DFT results

Br<sub>8</sub>Cs<sub>4</sub>KTl<sub>3</sub> [R-3m, No. 166] by r2SCAN+rVV10 → formation energy relative to the convex hull 43 meV per atom, cohesive energy E<sub>c</sub> 3.03 eV/atom, density 4.62 g cm⁻³, ΔH<sub>f</sub> (incl. SOC) -1.559 eV/atom
Cr<sub>7</sub>Se<sub>8</sub> [C2/m, No. 12] by DFT-r2SCAN → mean imaginary part of the interband dielectric function from 800 to 2500 nm 19
NdCd [Pm-3m], (210) surface by DFT-r2SCAN → γ<sub>surf</sub> 1.02 J/m²
CuHfSnZn [Pmmm, No. 47] by DFT-r2SCAN → Drude plasma energy ħΩ_p 5.08 eV, root-mean-square Fermi velocity 7.56 ×10⁵ m/s, ρ<sub>0λ</sub> product 15.3 ×10⁻¹⁶ Ω m², lowest free-carrier plasma energy 4.96 eV, plasma frequency along the direction where it is highest 5.30 eV, product of resistivity and electron mean free path along the most favourable axis 13.9 ×10⁻¹⁶ Ω m²